{"formula": "Mn₂Mg₅LiSe₈", "sg": "I4̄m2", "xc": "r2SCAN meta-GGA", "ρ [g cm⁻³]": 3.53, "cohesive energy (E_coh) [eV/atom]": 3.53, "electronic density of states at the Fermi level N(E_F) [per eV per atom]": 0.342}